First-principles data

We ran r2SCAN on hexagonal Mg2Cu3P [No. 194] and found that its states at the Fermi level is 0.18 per eV per atom. When orthorhombic AgCuGe2Te4 [No. 42] is calculated with r2SCAN+rVV10, the states at the Fermi level is 0.23 per eV per atom.